Simulation summary

Sn2Cu4Se3STe2 (space group P1, No. 1); LDA; cell volume 279.4 Å³; number of formula units Z 1